Computed values

Formula & Space group & Case & Method & Remark & S (600 K, doping 1e+18 cm⁻³) [μV K⁻¹] & S (600 K, doping 1e+19 cm⁻³) [μV K⁻¹] & S (600 K, doping 1e+20 cm⁻³) [μV K⁻¹] & S (600 K, doping 1e+21 cm⁻³) [μV K⁻¹] \\
\hline
Tl$_2$PbCr$_2$O$_8$ & R$\bar{3}$m & electrons as charge carriers & HSE06 + spin-orbit coupling & - & -659 & -460 & -263 & -88 \\
Cu$_3$PO$_4$ & P$\bar{3}$m1 & electrons as charge carriers & r2SCAN + spin-orbit coupling & The undoped crystal's own electrons and holes change the coefficient by 10 μV/K or more up to 10¹⁸ per cm³ at 600 K and up to 10¹⁹ at 900 K, and the second set's often at heavier doping and lower temperature too. Those values hang on the gap, and on giving electrons and holes the same relaxation time. r2SCAN usually makes a gap too narrow. HSE06 gives these bands a gap of 1.96 eV & -564 & -426 & -234 & -65 \\